Calculated properties

In2O(PO4) (P-1) by r²SCAN => rms displacement along one axis at 298 K (In) 0.077 Å, rms displacement along one axis at 298 K (P) 0.067 Å, rms displacement along one axis at 298 K (O) 0.087 Å
LuSn2 (#63) by r²SCAN => bulk modulus 66 GPa